Computed values

F2NiS6(010) surface (C2/m, #12), F termination above 2 S, from the bulk band edges by r2SCAN+rVV10 => surface ionization potential (IP) 6.19 eV
Ca2O6PtRh(101) surface (C2/m, #12), 2 O termination above O, from the bulk band edges by HSE06 => surface ionization potential (IP) 6.69 eV
O4TiTl4(110) surface (I-4, #82) by r2SCAN+rVV10 => surface ionization potential (IP) 4.60 eV
Ag2In2TeSe3 (C2), (110) surface, ending in Ag over Se, from the bulk band edges by HSE06 => surface ionization potential (IP) 5.63 eV
Al2GeSe (I-42d), (101) surface, ending in half a plane of Al over Se, from the bulk band edges by r2SCAN => surface ionization potential (IP) 5.14 eV
Ca2Hf3O8(100) surface (C2/m, #12), 15.7 Å slab by r2SCAN+rVV10 => surface ionization potential (IP) 4.41 eV
AtCaF, Sb replacing Ca in a sheet, 1-in-8 replacement by PBEsol (remark: doubtful) => ionization potential (IP) 4.48 eV
Y4N2Te2Se (C2/m), (001) surface, ending in Te over Y, from the bulk band edges by r2SCAN => surface ionization potential (IP) 5.51 eV
double perovskite CrNbO6Sr2(110) surface, a half layer of O termination above Sr2CrNbO2, from the bulk band edges by r2SCAN+U => surface ionization potential (IP) 5.70 eV
BaRh2Si9(001) surface (C2/c, #15), Si termination above 2 Si, from the bulk band edges by HSE06 => surface ionization potential (IP) 4.60 eV
SSe3Sn4(10-1) surface (Pm, #6), Se termination above Sn, from the bulk band edges by r2SCAN+rVV10 => surface ionization potential (IP) 5.72 eV
Cu2O5Rb3(010) surface (Cmcm, #63) by r2SCAN => surface ionization potential (IP) 4.04 eV